Calculated properties

With PBEsol, we obtain for MgMnCu2N (P4/mmm) (remark: not the ground state) a unit cell volume (5 atoms) of 59.57 Å³.